DFT results

## AlN₃Sc₂ (space group C2/m)
GGA-PBEsol results
atomic volume: 10 Å³ per atom

## C₅Ge₃ (space group P1)
HSE results
atomic volume: 12 Å³ per atom

## ordered Ba₀.₅Sr₀.₅O (space group R3̄m)
r²SCAN+rVV10 results
atomic volume: 19 Å³ per atom

## Ge₃Sc₅ (space group P6₃/mcm)
r²SCAN results
atomic volume: 20 Å³ per atom